* tetragonal LaNi2GeAs (P4/nmm): r2SCAN meta-GGA ωp 4.4 eV, Fermi-surface rms of the electron group velocity 0.51 ×10⁶ m/s, logarithmic average phonon frequency ω_log 12 meV, α²F(ω)/ω-weighted RMS phonon energy 16 meV, λ⟨(ħω)²⟩ 110 meV², phonon energy ħω where cumulative λ(ω) reaches λ/2 12 meV
* cubic NiP3 (Im-3): r2SCAN meta-GGA ωp 2.7 eV, Fermi-surface rms of the electron group velocity 0.29 ×10⁶ m/s, N(EF) for both spins 0.50 per eV per atom, λ 0.57, transport e-ph coupling strength (λtr) 0.56, median phonon energy weighted by α_tr²F(ω)/ω 39 meV